crystal, symmetry, method, volumetric mass density [g/cm3], cohesion energy [eV per atom], density of states at the Fermi level [per eV per atom]
In2Ti4N5 (indium titanium nitride), P-3m1, r2SCAN meta-GGA, 5.99, 5.71, 0.281